First-principles data

cubic Tl2O3 was studied in DFT (r2SCAN), where its plasma frequency equals 0.69 eV, its Fermi velocity vF (rms) equals 2.42 ×10⁵ m/s and its resistivity–mean free path product (ρλ) equals 468 ×10⁻¹⁶ Ω m².